At the GGA-PBEsol level, CrTiCN (Pmmm) shows a volume of the unit cell of 36.53 Å³, a number of atoms in the cell of 4 and a volume per atom of 9.131 Å³.